DFT results

compound	symmetry	theory	remark	result
CrNi4	I4/m	r²SCAN	-	cell volume V 104.9 Å³; number of atoms in the cell 10; volume per atom 10.49 Å³
Ta3Ru	Fm-3m	MACE-MPA-0 (machine-learned potential)	-	unit cell volume 269.6 Å³; number of formula units Z 4
HfZrTi2O8	C2/m	SevenNet-0 (machine-learned potential)	-	cell volume V 250.5 Å³; number of formula units Z 2
Ba3Zr3O8	P4/mmm	r²SCAN	-	cell volume V 221.5 Å³; number of atoms in the cell 14; volume per atom 15.82 Å³
Sr2VO(AsO4)2	Cc	HSE06	-	conventional cell volume (56 atoms) 734.2 Å³; volume per atom 13.11 Å³
Mn3Fe8Co	R32	PET-OMat-S (machine-learned potential)	-	volume of the unit cell (hexagonal axes, 36 atoms) 370.0 Å³
TaW2Al6	C222	PET-MAD-S 1.6 (machine-learned potential)	-	unit-cell volume (Z = 2) 279.9 Å³
SrPd2Al3	P6/mmm	r²SCAN	-	unit cell volume (Z = 1) 112.9 Å³
Zr4GeC2As	P-6m2	PET-OMat-S (machine-learned potential)	-	volume of the conventional unit cell 132.6 Å³; number of formula units Z 1; volume per atom 16.57 Å³
Al5GaAs6	P31m	PBE	doubtful	conventional cell volume 282.3 Å³; number of atoms in the cell 12; volume per atom 23.53 Å³
La2Rh5B4	Fmmm	PBEsol	-	unit-cell volume 613.1 Å³; number of atoms in the cell 44
KCaYF6	P-6	PET-MAD-S 1.6 (machine-learned potential)	-	unit cell volume (Z = 1) 118.7 Å³
BaCuFeO3	I4mm	r²SCAN+U	-	cell volume V 162.1 Å³; number of formula units Z 2
beta-silicon nitride	-	non-SCC DFTB (tight binding)	-	unit cell volume 146.5 Å³; number of atoms in the cell 14; volume per atom 10.46 Å³
perovskite MnVO3	Pnma	r²SCAN	-	unit cell volume (Z = 4) 196.2 Å³; volume per atom 9.810 Å³
CsCoCl3 (cesium cobalt trichloride)	P63/mmc	PET-OMat-S (machine-learned potential)	-	cell volume V 284.6 Å³; number of formula units Z 2
MgV2S4	C2/m	HSE06	doubtful: a missing or small moment may come from starting with too little spin, or none	cell volume 228.2 Å³; number of formula units Z 2
Hg6CdSb	I4/mmm	r²SCAN	-	conventional cell volume 433.3 Å³; number of formula units Z 2; volume per atom 27.08 Å³
Li2AgAl	Fm-3m	PET-MAD-S 1.6 (machine-learned potential)	-	volume of the conventional unit cell 245.1 Å³; number of formula units Z 4; volume per atom 15.32 Å³
CsRhPd4As3	Cmcm	r²SCAN	-	volume of the conventional unit cell 694.4 Å³; number of atoms in the cell 36
chalcopyrite lithium gallium telluride	-	r²SCAN	-	volume of the conventional unit cell (16 atoms) 481.0 Å³
Au2InGaS4	I-42m	PBEsol	-	unit cell volume 358.6 Å³; number of formula units Z 2
NaInS2	R-3m	PBEsol	-	unit-cell volume (hexagonal axes, 12 atoms) 248.7 Å³
Ni14O13F2	P-3m1	r²SCAN+U+rVV10	-	cell volume V 269.1 Å³; number of formula units Z 1
Ir (iridium)	-	PBE	-	unit cell volume (4 atoms) 57.93 Å³
Nb2S2SeTe	P3m1	vdW-DF	-	unit cell volume 147.5 Å³; number of atoms in the cell 6
TiW5Al2	P-4m2	PBEsol	-	cell volume 121.7 Å³; number of formula units Z 1
La2ZnO4	Pnma	HSE06	-	cell volume V (Z = 4) 482.4 Å³; volume per atom 17.23 Å³
In2GaN3	I4/mmm	PBE	-	cell volume 145.1 Å³; number of formula units Z 2
Mg4Te3S	P-43m	PBEsol	-	volume of the conventional unit cell (8 atoms) 242.4 Å³
In2AlAs3	P3m1	PBE	-	volume of the conventional unit cell 164.8 Å³; number of atoms in the cell 6; volume per atom 27.47 Å³
CaTaSbO6	F-43m	MACE-MPA-0+D3(BJ) (machine-learned potential)	-	unit cell volume 488.3 Å³; number of formula units Z 4; volume per atom 13.56 Å³